{"compound": "orthorhombic ordered Sc0.8Ga0.2N", "space_group": "Immm", "method": "PBEsol", "formation energy [eV atom⁻¹]": -1.7}
{"compound": "rhombohedral Zr2GaN (zirconium gallium nitride)", "space_group": "R-3m", "method": "r2SCAN+D3(BJ)", "V/N [Å³/atom]": 16}